Calculated properties

[r²SCAN] Ni5Ge3 (C2/c): isochoric heat capacity (50 K) = 49.6 J/(mol K), isochoric heat capacity (100 K) = 119.2 J/(mol K), isochoric heat capacity (200 K) = 171.2 J/(mol K), isochoric heat capacity (298 K) = 185.6 J/(mol K), isochoric heat capacity (600 K) = 196.0 J/(mol K), isochoric heat capacity (1000 K) = 198.4 J/(mol K)
[r²SCAN] In₃S₄ (Fd3̄m, no. 227): isochoric heat capacity (50 K) = 58.1 J/(mol K), isochoric heat capacity (100 K) = 114.1 J/(mol K), isochoric heat capacity (200 K) = 154.0 J/(mol K), isochoric heat capacity (298 K) = 165.2 J/(mol K), isochoric heat capacity (600 K) = 172.2 J/(mol K), isochoric heat capacity (1000 K) = 173.6 J/(mol K)